DFT results

1. Cu2Ni6Co2H5 (space group P-3m1, No. 164), double counting: fixed, bands: r2scan, kelvin: 600: r2SCAN+DMFT at 600 K with a fixed double counting, paramagnetic DMFT spectral gap in the paramagnetic state 0.0 eV, maximum persistent local magnetic moment along one axis in the paramagnetic state (DMFT) 0.94 μB, maximum DMFT instantaneous local moment √⟨m_z²⟩ 1.66 μB
2. Ga4CoCr (space group P4/mmm, No. 123), double counting: fixed, bands: pbesol, kelvin: 600: PBEsol+DMFT at 600 K with a fixed double counting, paramagnetic DMFT spectral gap in the paramagnetic state 0.0 eV, long-time local moment from DMFT 2.97 μB, DMFT instantaneous local magnetic moment 3.37 μB
3. Sc4Mn (space group C2/m), double counting: fixed, bands: r2scan, kelvin: 600: r2SCAN+DMFT at 600 K with a fixed double counting, paramagnetic DMFT spectral gap in the paramagnetic state 0.0 eV, maximum DMFT instantaneous local moment √⟨m_z²⟩ 2.55 μB
4. Sn3AlMn2Si3 (space group I4/mmm, No. 139): PBEsol+DMFT at 600 K with a fixed double counting, paramagnetic DMFT spectral gap in the paramagnetic state 0.0 eV, effective mass enhancement from dynamical mean-field theory 1.19, γ per formula unit (DMFT) 10.1 mJ/(mol K²), maximum DMFT instantaneous local moment √⟨m_z²⟩ 1.84 μB, long-time local moment from DMFT 0.40 μB
5. MnCo3Ga4 (space group P4/mmm), j: 0.4, double counting: fixed, bands: pbesol, kelvin: 600: PBEsol+DMFT at 600 K with J = 0.4 eV and a fixed double counting, paramagnetic DMFT spectral gap in the paramagnetic state 0.0 eV, effective mass enhancement from dynamical mean-field theory 2.17, γ per formula unit (DMFT) 47.1 mJ/(mol K²), maximum persistent local magnetic moment along one axis in the paramagnetic state (DMFT) 1.38 μB, maximum DMFT instantaneous local moment √⟨m_z²⟩ 2.19 μB
6. MnNb4C4 (space group I4/m, No. 87), double counting: fixed, bands: pbesol, kelvin: 600: PBEsol+DMFT at 600 K with a fixed double counting, paramagnetic DMFT spectral gap in the paramagnetic state 0.0 eV, maximum persistent local magnetic moment along one axis in the paramagnetic state (DMFT) 2.77 μB, maximum DMFT instantaneous local moment √⟨m_z²⟩ 3.12 μB
7. Nb4BaO6 (space group P4/mmm, No. 123): PBEsol+DMFT at 600 K with a fixed double counting, paramagnetic DMFT spectral gap in the paramagnetic state 0.0 eV, effective mass enhancement from dynamical mean-field theory 1.14, γ per formula unit (DMFT) 8.4 mJ/(mol K²), DMFT instantaneous local magnetic moment 1.546 μB, long-time local moment from DMFT 0.16 μB
8. Ni2BaN2 (space group I4/mcm, No. 140), double counting: fixed, bands: pbesol, kelvin: 600: PBEsol+DMFT at 600 K with a fixed double counting, paramagnetic DMFT spectral gap in the paramagnetic state 0.0 eV, effective mass enhancement from dynamical mean-field theory 1.44, γ per formula unit (DMFT) 35.7 mJ/(mol K²), maximum persistent local magnetic moment along one axis in the paramagnetic state (DMFT) 0.25 μB, maximum DMFT instantaneous local moment √⟨m_z²⟩ 1.16 μB
9. Rh3ZrGe2 (space group P63/mmc, No. 194): PBEsol+DMFT at 600 K with a fixed double counting, paramagnetic DMFT spectral gap in the paramagnetic state 0.0 eV, effective mass enhancement from dynamical mean-field theory 1.05, γ per formula unit (DMFT) 4.4 mJ/(mol K²), DMFT instantaneous local magnetic moment 1.21 μB, long-time local moment from DMFT 0.06 μB
10. CoAcO3 (space group C2/c, No. 15), double counting: following, kelvin: 600: PBEsol+DMFT at 600 K, paramagnetic DMFT spectral gap in the paramagnetic state 1.9 eV, maximum persistent local magnetic moment along one axis in the paramagnetic state (DMFT) 3.60 μB, maximum DMFT instantaneous local moment √⟨m_z²⟩ 3.65 μB
11. TiTa4 (space group C2/m): PBEsol+DMFT at 600 K with a fixed double counting, paramagnetic DMFT spectral gap in the paramagnetic state 0.0 eV, effective mass enhancement from dynamical mean-field theory 1.06, γ per formula unit (DMFT) 21.6 mJ/(mol K²), maximum DMFT instantaneous local moment √⟨m_z²⟩ 1.62 μB, maximum persistent local magnetic moment along one axis in the paramagnetic state (DMFT) 0.25 μB
12. Ni3Pd13Te2 (space group C2/m): r2SCAN+DMFT at 600 K with a fixed double counting, paramagnetic DMFT spectral gap in the paramagnetic state 0.0 eV, maximum DMFT instantaneous local moment √⟨m_z²⟩ 1.07 μB, maximum persistent local magnetic moment along one axis in the paramagnetic state (DMFT) 0.67 μB
13. Rh10FeB3 (space group Fm-3m, No. 225), double counting: fixed, kelvin: 600: r2SCAN+DMFT at 600 K with a fixed double counting, paramagnetic DMFT spectral gap in the paramagnetic state 0.0 eV, maximum persistent local magnetic moment along one axis in the paramagnetic state (DMFT) 2.96 μB, maximum DMFT instantaneous local moment √⟨m_z²⟩ 3.11 μB
14. Ti2Fe4GeSb (space group P4/mmm), double counting: fixed, bands: pbesol, kelvin: 600: PBEsol+DMFT at 600 K with a fixed double counting, paramagnetic DMFT spectral gap in the paramagnetic state 0.0 eV, effective mass enhancement from dynamical mean-field theory 2.00, γ per formula unit (DMFT) 39.0 mJ/(mol K²), maximum persistent local magnetic moment along one axis in the paramagnetic state (DMFT) 0.50 μB, maximum DMFT instantaneous local moment √⟨m_z²⟩ 1.74 μB
15. Al2Co (space group Fd-3m, No. 227): PBEsol+DMFT at 600 K with a fixed double counting, paramagnetic DMFT spectral gap in the paramagnetic state 0.0 eV, effective mass enhancement from dynamical mean-field theory 1.25, γ per formula unit (DMFT) 4.9 mJ/(mol K²), maximum DMFT instantaneous local moment √⟨m_z²⟩ 1.31 μB, maximum persistent local magnetic moment along one axis in the paramagnetic state (DMFT) 0.10 μB
16. CrTi3C4 (space group Cmmm, No. 65), double counting: fixed, bands: pbesol, kelvin: 600: PBEsol+DMFT at 600 K with a fixed double counting, paramagnetic DMFT spectral gap in the paramagnetic state 0.0 eV, effective mass enhancement from dynamical mean-field theory 1.76, γ per formula unit (DMFT) 19.2 mJ/(mol K²), maximum persistent local magnetic moment along one axis in the paramagnetic state (DMFT) 0.95 μB, maximum DMFT instantaneous local moment √⟨m_z²⟩ 2.09 μB
17. TiNb4Te2S6 (space group Cmce): PBEsol+DMFT at 600 K with a fixed double counting, paramagnetic DMFT spectral gap in the paramagnetic state 0.0 eV, effective mass enhancement from dynamical mean-field theory 2.30, γ per formula unit (DMFT) 28.4 mJ/(mol K²), maximum DMFT instantaneous local moment √⟨m_z²⟩ 1.70 μB, maximum persistent local magnetic moment along one axis in the paramagnetic state (DMFT) 0.80 μB
18. Mn2TcB (space group Cmcm, No. 63), u: 6.0, double counting: fixed, bands: pbesol, kelvin: 600: PBEsol+DMFT at 600 K with U = 6 eV and a fixed double counting, paramagnetic DMFT spectral gap in the paramagnetic state 0.0 eV, effective mass enhancement from dynamical mean-field theory 2.62, γ per formula unit (DMFT) 33.4 mJ/(mol K²), maximum persistent local magnetic moment along one axis in the paramagnetic state (DMFT) 1.22 μB, maximum DMFT instantaneous local moment √⟨m_z²⟩ 2.33 μB
19. RuFe3Sc2 (space group P63/mmc, No. 194), double counting: fixed, bands: r2scan, kelvin: 600: r2SCAN+DMFT at 600 K with a fixed double counting, paramagnetic DMFT spectral gap in the paramagnetic state 0.0 eV, maximum persistent local magnetic moment along one axis in the paramagnetic state (DMFT) 0.69 μB, maximum DMFT instantaneous local moment √⟨m_z²⟩ 1.91 μB
20. Pd5VTe2 (space group I4/mmm, No. 139), double counting: fixed, bands: r2scan, kelvin: 600: r2SCAN+DMFT at 600 K with a fixed double counting, paramagnetic DMFT spectral gap in the paramagnetic state 0.0 eV, maximum persistent local magnetic moment along one axis in the paramagnetic state (DMFT) 1.25 μB, maximum DMFT instantaneous local moment √⟨m_z²⟩ 2.20 μB
21. ZnTi2N MAX phase, double counting: fixed, bands: pbesol, kelvin: 600: PBEsol+DMFT at 600 K with a fixed double counting, paramagnetic DMFT spectral gap in the paramagnetic state 0.0 eV, effective mass enhancement from dynamical mean-field theory 1.17, γ per formula unit (DMFT) 5.7 mJ/(mol K²), maximum persistent local magnetic moment along one axis in the paramagnetic state (DMFT) 0.09 μB, maximum DMFT instantaneous local moment √⟨m_z²⟩ 1.57 μB
22. KPdSb2 (space group R3m): r2SCAN+DMFT at 600 K with a fixed double counting, paramagnetic DMFT spectral gap in the paramagnetic state 0.0 eV, effective mass enhancement from dynamical mean-field theory 1.00, γ per formula unit (DMFT) 2.4 mJ/(mol K²), maximum DMFT instantaneous local moment √⟨m_z²⟩ 0.77 μB, maximum persistent local magnetic moment along one axis in the paramagnetic state (DMFT) 0.00 μB
23. VScN2 (space group I41/amd, No. 141), double counting: following, bands: pbesol, kelvin: 600: PBEsol+DMFT at 600 K, paramagnetic DMFT spectral gap in the paramagnetic state 0.0 eV, effective mass enhancement from dynamical mean-field theory 1.79, γ per formula unit (DMFT) 8.7 mJ/(mol K²), maximum persistent local magnetic moment along one axis in the paramagnetic state (DMFT) 0.67 μB, maximum DMFT instantaneous local moment √⟨m_z²⟩ 1.83 μB
24. GaNbCo2 (space group Fm-3m, No. 225): r2SCAN+DMFT at 600 K with a fixed double counting, paramagnetic DMFT spectral gap in the paramagnetic state 0.0 eV, maximum DMFT instantaneous local moment √⟨m_z²⟩ 1.67 μB, maximum persistent local magnetic moment along one axis in the paramagnetic state (DMFT) 0.51 μB